Al2Si8C7N3 (P-4m2) / r²SCAN / total magnetic moment per atom: 0.00 μB per atom
Sr3Ag4Si4 (Immm, no. 71) / r²SCAN / total magnetic moment per atom: 0.00 μB per atom